| formula | theory | remark | result |
|---|---|---|---|
| β-Al0.25In0.25Ga1.5O3/β-Al1.25Ga0.75O3 on β-Ga2O3(010) | a dielectric-dependent hybrid with spin–orbit coupling | this method failed a lab check: barrier for holes | hole barrier from the first layer into the second 0.0544 eV |
| CdS1−xSex (x = 0.4375)/InxGa1−xSb (x = 0.25) interface on a (110) GaSb substrate | HSE06 with spin–orbit coupling | - | hole barrier from the first layer into the second -1.754 eV; theoretical first layer's gap 1.557 eV; theoretical second layer's gap 0.428 eV |
| InAs0.8125P0.1875/Cd0.3125Mg0.6875Se0.625Te0.375 on CdS0.75Te0.25(110) | HSE06 with spin–orbit coupling | - | hole barrier from the first layer into the second 0.827 eV; theoretical first layer's gap 0.496 eV; theoretical second layer's gap 2.28 eV |
| β-Ga2O3/β-(AlxGa1−x)2O3 (x = 0.125) interface on a (010) β-Al0.5Ga1.5O3 substrate | a dielectric-dependent hybrid with spin–orbit coupling | this method failed a lab check: barrier for holes | hole barrier from the first layer into the second -0.023 eV |
| SrSnO3/BaZr0.75Ti0.25O3 on LaInO3(001) | a dielectric-dependent hybrid with spin–orbit coupling | - | hole barrier from the first layer into the second -0.386 eV; theoretical first layer's gap 3.935 eV; theoretical second layer's gap 4.298 eV |
| KxAg1−xSbO3 (x = 0.5)/La0.5Bi0.5Ga0.75Sc0.25O3 interface on a (001) SrTiO3 substrate | a dielectric-dependent hybrid with spin–orbit coupling | - | hole barrier from the first layer into the second -0.292 eV; theoretical first layer's gap 1.16 eV; theoretical second layer's gap 3.94 eV |
| SrHfO3/SrZrO3 interface on a (001) SrZrO3 substrate | a dielectric-dependent hybrid with spin–orbit coupling | - | hole barrier from the first layer into the second 0.020 eV; theoretical first layer's gap 6.427 eV; theoretical second layer's gap 5.925 eV |
| β-In0.5Ga1.5O3/β-In0.25Ga1.75O3 on β-In0.25Ga1.75O3(−201) | a dielectric-dependent hybrid with spin–orbit coupling | this method failed a lab check: barrier for holes | hole barrier from the first layer into the second 0.144 eV |
| LaScO3/La0.5Bi0.5LuO3 on LaScO3(001) | a dielectric-dependent hybrid with spin–orbit coupling | - | hole barrier from the first layer into the second -0.947 eV; theoretical first layer's gap 6.168 eV; theoretical second layer's gap 3.872 eV |
| CdxMg1−xSe (x = 0.125)/InAs0.5P0.25Sb0.25 interface on a (110) InAs substrate | HSE06 with spin–orbit coupling | - | hole barrier from the first layer into the second -1.766 eV; theoretical first layer's gap 2.921 eV; theoretical second layer's gap 0.261 eV |
| MgSe1−xTex (x = 0.8125)/In0.125Al0.8125Ga0.0625Sb interface on a (110) MgSe0.1875Te0.8125 substrate | HSE06 with spin–orbit coupling | - | hole barrier from the first layer into the second -1.495 eV; theoretical first layer's gap 2.877 eV; theoretical second layer's gap 1.109 eV |
| MgxZn1−xO (x = 0.125)/MgxZn1−xO (x = 0.3125) interface on a (0001) GaN substrate | HSE06 with spin–orbit coupling | this method failed a lab check: barrier for holes | hole barrier from the first layer into the second 0.163 eV |